Simulation summary

| Crystal | Symmetry | System | Method | Remark | Result |
|---|---|---|---|---|---|
| La3SbS6 | #36 | positive charge carriers (holes) | r²SCAN with spin–orbit coupling | - | thermopower at 900 K for a doping level of 1e+18 cm⁻³ 732 uV/K; thermopower at 900 K for a doping level of 1e+19 cm⁻³ 540 uV/K; thermopower at 900 K for a doping level of 1e+20 cm⁻³ 340 uV/K |
| BaGe2As2 | #105 | positive charge carriers (holes) | r²SCAN with spin–orbit coupling | The undoped crystal's own electrons and holes change the coefficient by 10 μV/K or more up to 10¹⁸ per cm³ at 600 K and up to 10¹⁹ at 900 K, and the second set's often at heavier doping and lower temperature too. Those values hang on the gap, and on giving electrons and holes the same relaxation time. r2SCAN usually makes a gap too narrow. HSE06 gives these bands a gap of 0.69 eV | thermopower at 900 K for a doping level of 1e+18 cm⁻³ 17 uV/K; thermopower at 900 K for a doping level of 1e+19 cm⁻³ 211 uV/K; thermopower at 900 K for a doping level of 1e+20 cm⁻³ 129 uV/K |
| AuTe2I | #51 | negative charge carriers (e⁻) | r²SCAN with spin–orbit coupling | The undoped crystal's own electrons and holes change the coefficient by 10 μV/K or more up to 10²⁰ per cm³ at 300 K, up to 10²¹ at 600 K and up to 10²¹ at 900 K, and the second set's often at heavier doping and lower temperature too. Those values, of which some even have their sign reversed, hang on the overlap, and on giving electrons and holes the same relaxation time. r2SCAN can close a real gap. HSE06 gives these bands no gap | thermopower at 900 K for a doping level of 1e+18 cm⁻³ 10 uV/K; thermopower at 900 K for a doping level of 1e+19 cm⁻³ 9 uV/K; thermopower at 900 K for a doping level of 1e+21 cm⁻³ -61 uV/K |
| CuGaI4 | I-4 | holes | r²SCAN with spin–orbit coupling | - | thermopower at 900 K for a doping level of 1e+18 cm⁻³ 735 uV/K; thermopower at 900 K for a doping level of 1e+19 cm⁻³ 537 uV/K; thermopower at 900 K for a doping level of 1e+20 cm⁻³ 340 uV/K; thermopower at 900 K for a doping level of 1e+21 cm⁻³ 156 uV/K |
| Zn3Al2Se6 | #146 | positive charge carriers (holes) | HSE06 with spin–orbit coupling | - | thermopower at 900 K for a doping level of 1e+18 cm⁻³ 702 uV/K; thermopower at 900 K for a doping level of 1e+19 cm⁻³ 504 uV/K; thermopower at 900 K for a doping level of 1e+20 cm⁻³ 309 uV/K; thermopower at 900 K for a doping level of 1e+21 cm⁻³ 134 uV/K |
| Sr3W2O9 | #15 | negative charge carriers (e⁻) | r²SCAN with spin–orbit coupling | - | thermopower at 900 K for a doping level of 1e+18 cm⁻³ -719 uV/K; thermopower at 900 K for a doping level of 1e+19 cm⁻³ -521 uV/K; thermopower at 900 K for a doping level of 1e+20 cm⁻³ -327 uV/K; thermopower at 900 K for a doping level of 1e+21 cm⁻³ -161 uV/K |
| BiGeTe3 | #12 | positive charge carriers (holes) | HSE06 with spin–orbit coupling | - | thermopower at 900 K for a doping level of 1e+18 cm⁻³ -40 uV/K; thermopower at 900 K for a doping level of 1e+19 cm⁻³ -37 uV/K; thermopower at 900 K for a doping level of 1e+20 cm⁻³ -3 uV/K; thermopower at 900 K for a doping level of 1e+21 cm⁻³ 84 uV/K |
| TaNiP | Pnma | electrons | r²SCAN with spin–orbit coupling | The undoped crystal's own electrons and holes change the coefficient by 10 μV/K or more up to 10²⁰ per cm³ at 300 K, up to 10²¹ at 600 K and up to 10²¹ at 900 K, and the second set's often at heavier doping and lower temperature too. Those values, of which some even have their sign reversed, hang on the overlap, and on giving electrons and holes the same relaxation time. r2SCAN can close a real gap. HSE06 gives these bands no gap | thermopower at 900 K for a doping level of 1e+18 cm⁻³ 5 uV/K; thermopower at 900 K for a doping level of 1e+19 cm⁻³ 4 uV/K; thermopower at 900 K for a doping level of 1e+20 cm⁻³ 0 uV/K; thermopower at 900 K for a doping level of 1e+21 cm⁻³ -38 uV/K |
| ordered InAs0.75P0.25 | #215 | negative charge carriers (e⁻) | HSE06 with spin–orbit coupling | - | thermopower at 900 K for a doping level of 1e+18 cm⁻³ -240 uV/K; thermopower at 900 K for a doping level of 1e+19 cm⁻³ -108 uV/K |
| Ag3AsO4 | #15 | positive charge carriers (holes) | HSE06 with spin–orbit coupling | - | thermopower at 900 K for a doping level of 1e+18 cm⁻³ 725 uV/K; thermopower at 900 K for a doping level of 1e+19 cm⁻³ 553 uV/K; thermopower at 900 K for a doping level of 1e+20 cm⁻³ 355 uV/K; thermopower at 900 K for a doping level of 1e+21 cm⁻³ 162 uV/K |
| wurtzite-kesterite Ag2ZnSiS4 | - | positive charge carriers (holes) | HSE06 with spin–orbit coupling | - | thermopower at 900 K for a doping level of 1e+18 cm⁻³ 770 uV/K; thermopower at 900 K for a doping level of 1e+19 cm⁻³ 572 uV/K; thermopower at 900 K for a doping level of 1e+20 cm⁻³ 377 uV/K; thermopower at 900 K for a doping level of 1e+21 cm⁻³ 201 uV/K |
| Ba2Cu2O3 | C2/m | holes | r²SCAN with spin–orbit coupling | The holes are so heavy that they may hop rather than move in bands, which the calculation assumes | thermopower at 900 K for a doping level of 1e+18 cm⁻³ 878 uV/K; thermopower at 900 K for a doping level of 1e+19 cm⁻³ 680 uV/K; thermopower at 900 K for a doping level of 1e+20 cm⁻³ 481 uV/K; thermopower at 900 K for a doping level of 1e+21 cm⁻³ 281 uV/K |
| BiMgO3 | #62 | positive charge carriers (holes) | r²SCAN with spin–orbit coupling | The undoped crystal's own electrons and holes change the coefficient by 10 μV/K or more up to 10²¹ per cm³ at 300 K, up to 10²¹ at 600 K and up to 10²¹ at 900 K, and the second set's often at heavier doping and lower temperature too. Those values hang on the overlap, and on giving electrons and holes the same relaxation time. r2SCAN can close a real gap. HSE06 gives these bands no gap | thermopower at 900 K for a doping level of 1e+18 cm⁻³ 1 uV/K; thermopower at 900 K for a doping level of 1e+19 cm⁻³ 1 uV/K; thermopower at 900 K for a doping level of 1e+20 cm⁻³ 2 uV/K; thermopower at 900 K for a doping level of 1e+21 cm⁻³ 9 uV/K |
| NaZn2(HPO4)(PO4) | #2 | negative charge carriers (e⁻) | HSE06 with spin–orbit coupling | - | thermopower at 900 K for a doping level of 1e+18 cm⁻³ -550 uV/K; thermopower at 900 K for a doping level of 1e+19 cm⁻³ -353 uV/K; thermopower at 900 K for a doping level of 1e+20 cm⁻³ -169 uV/K |
| Cu2Al2Te3Se | C2 | holes | HSE06 with spin–orbit coupling | - | thermopower at 900 K for a doping level of 1e+18 cm⁻³ 646 uV/K; thermopower at 900 K for a doping level of 1e+19 cm⁻³ 449 uV/K; thermopower at 900 K for a doping level of 1e+20 cm⁻³ 262 uV/K; thermopower at 900 K for a doping level of 1e+21 cm⁻³ 118 uV/K |
| SrYScTe4 | #10 | positive charge carriers (holes) | HSE06 with spin–orbit coupling | - | thermopower at 900 K for a doping level of 1e+18 cm⁻³ 342 uV/K; thermopower at 900 K for a doping level of 1e+19 cm⁻³ 331 uV/K; thermopower at 900 K for a doping level of 1e+20 cm⁻³ 168 uV/K; thermopower at 900 K for a doping level of 1e+21 cm⁻³ 58 uV/K |